First-principles data

formula; symmetry; method; remark; result
Cr₂Fe₄AlGa; P4̄m2, No. 115; optPBE-vdW; doubtful; "volume of the conventional unit cell 97.69 Å³; number of formula units Z 1; volume per atom 12.21 Å³"
Nb₃Au; P4/mmm, No. 123; r2SCAN; -; volume of the conventional unit cell (4 atoms) 71.28 Å³
Mg₁₀N; R3̄m, No. 166; r2SCAN; -; volume of the conventional unit cell (hexagonal axes, 33 atoms) 675.8 Å³
NiZnGa₂; P4₂/mnm, No. 136; r2SCAN; -; volume of the conventional unit cell (16 atoms) 241.6 Å³
Pb₂TiZrO₆; P4/mmm, No. 123; r2SCAN; -; volume of the conventional unit cell (10 atoms) 132.7 Å³
VMn₂; I4/mmm, No. 139; WC; -; "volume of the conventional unit cell 67.51 Å³; number of formula units Z 2"
SnSi2; Imm2; r2SCAN; -; volume of the conventional unit cell (Z = 4) 294.7 Å³
NaAgF₄; Cmc2₁, No. 36; HSE06+D3; -; volume of the conventional unit cell (24 atoms) 334.3 Å³